First-principles data

Calculations on Cu6GaO8 (Immm, #71) with r²SCAN+U+rVV10 yield a unit cell volume (Z = 2) of 365.7 Å³.

Calculations on Ti2TaC (C2/m, #12) with r2SCAN yield a volume of the conventional unit cell of 114.1 Å³, a number of formula units Z of 2 and a volume per atom of 14.26 Å³.

With r2SCAN, we obtain for Cu2CdGeTe3S (Cm) a volume of the conventional unit cell (16 atoms) of 419.5 Å³ and a volume per atom of 26.22 Å³.

With r2SCAN, we obtain for BaCaHgP2 (Cmc21, #36) a volume of the conventional unit cell (20 atoms) of 530.6 Å³ and a volume per atom of 26.53 Å³.

Calculations on PdNi5 (P-3m1) with SevenNet-0 (machine-learned potential) yield a conventional cell volume of 70.46 Å³ and a number of atoms in the cell of 6.

Calculations on Al5Sn2 (C2/m, #12) with PET-OMAD-S (machine-learned potential) yield a cell volume V (14 atoms) of 277.2 Å³.

With PBEsol, we obtain for 2H-zinc sulfide a cell volume of 77.00 Å³ and a number of atoms in the cell of 4.

With r²SCAN+rVV10, we obtain for AlSeBr (Pnma, #62) a unit-cell volume of 330.0 Å³ and a number of formula units Z of 4.

With r2SCAN, we obtain for LiMg3InAl (P4mm) a unit-cell volume (Z = 1) of 123.5 Å³ and a volume per atom of 20.59 Å³.

With HSE06+D3, we obtain for GaScN2 (P-3m1, #164) a conventional cell volume (8 atoms) of 96.31 Å³ and a volume per atom of 12.04 Å³.

Calculations on K4ZnSb2 (C2221, #20) with WC yield a conventional cell volume of 1059 Å³, a number of formula units Z of 4 and a volume per atom of 37.82 Å³.

With LDA, we obtain for ZrTiO4 (zirconium titanate) (Pc, #7) a unit cell volume of 127.0 Å³, a number of atoms in the cell of 12 and a volume per atom of 10.58 Å³.

With PBEsol, we obtain for BaAu3Ga (I4mm, #107) a unit cell volume of 230.4 Å³ and a number of formula units Z of 2.

With PBEsol, we obtain for MgCd2Zn3O6 (Cm, #8) a conventional cell volume (24 atoms) of 314.5 Å³ and a volume per atom of 13.10 Å³.

With r2SCAN, we obtain for ScNiP (P-62m) a unit cell volume of 124.8 Å³, a number of atoms in the cell of 9 and a volume per atom of 13.87 Å³.

Calculations on ε-indium monoselenide with SevenNet-0+D3(BJ) (machine-learned potential) yield a conventional cell volume of 237.8 Å³ and a number of formula units Z of 4.

With r2SCAN, we obtain for Cu4PtO5 (P2/m, #10) a unit cell volume of 224.0 Å³ and a number of formula units Z of 2.

With r2SCAN, we obtain for B2 ScCu (Pm-3m, #221) a volume of the unit cell of 34.05 Å³ and a number of formula units Z of 1.

Calculations on Fe5RhCu2 (I4/mmm) with PBEsol yield a volume of the unit cell (16 atoms) of 186.3 Å³.

Calculations on SrCaCdAsSb (Cmc21) with MS1 yield a volume of the conventional unit cell of 597.9 Å³ and a number of atoms in the cell of 20.

With MACE-MPA-0 (machine-learned potential), we obtain for RbNaPb2Cl6 (P4/mmm) a volume of the unit cell (10 atoms) of 368.3 Å³.

Calculations on Al7As5Sb2 (R3m, #160) with r2SCAN yield a volume of the conventional unit cell (hexagonal axes) of 1037 Å³ and a number of atoms in the cell of 42.

With MACE-MPA-0 (machine-learned potential), we obtain for MgFe2Pd9 (P4/mmm, #123) a unit cell volume of 181.7 Å³ and a number of atoms in the cell of 12.

With PBEsol, we obtain for Mg3YLu2Co2Au (Amm2, #38) a unit cell volume of 349.3 Å³ and a number of atoms in the cell of 18.